Calculations on Zr₃S₅Se (P3m1, no. 156) with PET-OMAD-S+D3(BJ) (machine-learned potential) yield a volume of the conventional unit cell of 186.9 Å³, a number of atoms in the cell of 9 and a volume per atom of 20.77 Å³.
With MACE-MPA-0 (machine-learned potential), we obtain for WMoC₂ (P-3m1, no. 164) a unit cell volume of 41.54 Å³ and a number of formula units Z of 1.
Calculations on CaCdF₄ (P4/mmm, no. 123) with HSE06 hybrid DFT yield a unit cell volume (Z = 1) of 81.25 Å³.
With optPBE-vdW, we obtain for Be₄RuGe (F-43m, no. 216) a volume of the conventional unit cell (24 atoms) of 235.7 Å³ and a volume per atom of 9.820 Å³.
With PET-MAD-S 1.6 (machine-learned potential), we obtain for Y₂InAs₃ (P-6m2, no. 187) a unit-cell volume (Z = 1) of 148.3 Å³.
With r2SCAN meta-GGA, we obtain for Ac₂Au₃Zn (Fmmm, no. 69) a conventional cell volume (Z = 8) of 1245 Å³.
With r2SCAN meta-GGA, we obtain for Hf4Zn (Fmmm) a volume of the unit cell of 413.0 Å³ and a number of formula units Z of 4.
Calculations on Ga₂Al₃P₅ (Cm, no. 8) with HSE06 hybrid DFT yield a unit cell volume of 409.7 Å³, a number of formula units Z of 2 and a volume per atom of 20.48 Å³.
With WC, we obtain for Ba₄Au (Pm-3m, no. 221) a cell volume V of 264.2 Å³ and a number of atoms in the cell of 5.
With GGA-PBEsol, we obtain for Cu₂Be₃B (R-3m, no. 166) a cell volume V (hexagonal axes) of 148.5 Å³ and a number of formula units Z of 3.
With r2SCAN meta-GGA, we obtain for UZr₇B₁₆ (P6/mmm, no. 191) a volume of the unit cell (Z = 1) of 253.7 Å³ and a volume per atom of 10.57 Å³.
With rev-vdW-DF2, we obtain for millerite-type NiSe a unit cell volume (hexagonal axes) of 285.6 Å³ and a number of atoms in the cell of 18.
With GGA-PBEsol, we obtain for GaFe₃O₆ (R3, no. 146) a volume of the conventional unit cell (hexagonal axes, Z = 3) of 274.9 Å³.
Calculations on OsO₄ (I-42m, no. 121) with LDA+U yield a unit cell volume (Z = 2) of 137.4 Å³.
Calculations on La₂Ga₂O₂Se₃S (Pmc2₁, no. 26) with GGA-PBEsol yield a conventional cell volume (20 atoms) of 387.0 Å³.
With GGA-PBEsol, we obtain for AlGaO₃ (Cm, no. 8) a volume of the unit cell of 276.2 Å³ and a number of atoms in the cell of 20.
Calculations on Fe₂SeS₃ (Pm, no. 6) with r2SCAN+rVV10 yield a cell volume of 84.54 Å³, a number of formula units Z of 1 and a volume per atom of 14.09 Å³.
With r2SCAN meta-GGA, we obtain for In2GaAlN4 (P3m1) a unit cell volume of 105.5 Å³ and a number of atoms in the cell of 8.
With GGA-PBEsol, we obtain for WMoGeSi3 (Amm2) a unit cell volume of 164.4 Å³, a number of formula units Z of 2 and a volume per atom of 13.70 Å³.
With r2SCAN+rVV10, we obtain for Rb₄YI₇ (C2/m, no. 12) a unit cell volume of 1226 Å³, a number of formula units Z of 2 and a volume per atom of 51.07 Å³.
Calculations on AgCrVO₄ (Cmcm, no. 63) with PBE+U yield a volume of the unit cell (Z = 4) of 365.4 Å³.
With GGA-PBEsol, we obtain for Ta4SnC2S (P-6m2) a unit cell volume (8 atoms) of 115.1 Å³.
With r2SCAN meta-GGA, we obtain for LaTa₂Ge₂ (I4/mmm, no. 139) a cell volume V (10 atoms) of 207.1 Å³.
With HSE06+D3, we obtain for InBrI₂ (P-1, no. 2) a unit cell volume (Z = 2) of 359.6 Å³ and a volume per atom of 44.95 Å³.
With optPBE-vdW, we obtain for MoPd3 (Pmmn) a cell volume of 122.4 Å³, a number of atoms in the cell of 8 and a volume per atom of 15.30 Å³.
With EAM (force field), we obtain for MgPdAu6 (I4/mmm) a volume of the unit cell of 272.4 Å³ and a number of atoms in the cell of 16.
Calculations on YNi4Ga (Cmmm) with PET-OMat-S (machine-learned potential) yield a volume of the unit cell (Z = 2) of 168.9 Å³.
With r2SCAN meta-GGA, we obtain for Tl₂MoSe₄ (P2₁/c, no. 14) a cell volume V (Z = 4) of 889.6 Å³.
With r2SCAN0, we obtain for Hf₇RuO₁₆ (R-3m, no. 166) a cell volume V (hexagonal axes) of 763.2 Å³ and a number of formula units Z of 3.
With SCAN, we obtain for Tl₂Hg₃Te₄ (C2/c, no. 15) a unit cell volume of 1194 Å³ and a number of formula units Z of 4.
Calculations on wurtzite InP (P63mc) with GGA-PBE yield a volume of the conventional unit cell of 106.1 Å³ and a number of formula units Z of 2.
Calculations on Y₄RhSe₂ (Cmcm, no. 63) with r2SCAN+rVV10 yield a volume of the unit cell of 705.6 Å³, a number of atoms in the cell of 28 and a volume per atom of 25.20 Å³.